DFT results

| compound | space group | theory | result |
|---|---|---|---|
| Th2Cu3K3S7 | Cmcm | rVV10 | unit cell volume 1426 Å³; number of atoms in the cell 60; volume per atom 23.77 Å³ |
| GeSiCSn | P3m1 | PET-OMat-S (machine-learned potential) | unit cell volume 147.1 Å³; number of formula units Z 2 |
| SnS2 | P4_2/nmc | DFT (LDA) | volume of the conventional unit cell 144.7 Å³; number of formula units Z 2; volume per atom 24.11 Å³ |
| Ba4ScSbTa2O12 | P4/mmm | DFT-PBEsol | unit-cell volume 285.2 Å³; number of atoms in the cell 20 |
| ordered Hg0.5Zn0.5PbTe2 | C2/m | SOGGA | unit cell volume (16 atoms) 452.2 Å³ |
| V3In12AgO28 | P1 | DFT (r2SCAN) | conventional cell volume (44 atoms) 522.7 Å³ |
| wurtzite AlN | - | DFT-PBEsol | volume of the unit cell (Z = 2) 41.81 Å³ |
| ordered PbZr0.5Ti0.5O3 | Pmm2 | DFT (r2SCAN) | unit cell volume (10 atoms) 138.4 Å³ |
| CuPtK5O2 | P4/mmm | DFT (r2SCAN) | conventional cell volume (9 atoms) 258.4 Å³ |
| Al9Nb2Ta | Immm | MACE-MPA-0 (machine-learned potential) | volume of the conventional unit cell 369.1 Å³; number of formula units Z 2 |
| yellow-phase SnCsI3 | - | RPBE | cell volume V (20 atoms) 1070 Å³; volume per atom 53.49 Å³ |
| La2Cd6SiGe | Amm2 | DFT (r2SCAN) | volume of the conventional unit cell 473.4 Å³; number of formula units Z 2 |
| Mo4CoNb | Cmm2 | hybrid DFT (HSE06) | cell volume V (12 atoms) 178.0 Å³ |
| Zr2Zn | I4/mmm | DFT-PBE | unit cell volume 123.3 Å³; number of atoms in the cell 6 |
| Zn2SeS | P3m1 | DFT (r2SCAN) | unit cell volume 169.2 Å³; number of formula units Z 2; volume per atom 21.14 Å³ |
| W5Ti4 | P-3m1 | HSE03 | cell volume 143.9 Å³; number of formula units Z 1 |
| Ti5Mg2N7 | C2/m | DFT (r2SCAN) | volume of the unit cell (Z = 2) 267.1 Å³ |
| InAsO4 | Cmcm | DFT (r2SCAN) | conventional cell volume (24 atoms) 314.4 Å³ |
| Mn2KH7 | Cmmm | DFT (r2SCAN) | volume of the unit cell 187.1 Å³; number of atoms in the cell 20 |
| VCa6SO7 | F-43m | DFT-PBEsol | cell volume 893.7 Å³; number of atoms in the cell 60 |
| AlScN2 | P3m1 | DFT-PBEsol | unit cell volume 48.93 Å³; number of formula units Z 1 |
| Cr5InSe8 | C2/m | DFT (r2SCAN) | unit cell volume 606.2 Å³; number of formula units Z 2 |
| FeLiP | Pnma | DFT (r2SCAN) | cell volume V 158.6 Å³; number of atoms in the cell 12 |
| CrTa4 | I4/m | hybrid DFT (HSE06) | cell volume 168.7 Å³; number of formula units Z 2 |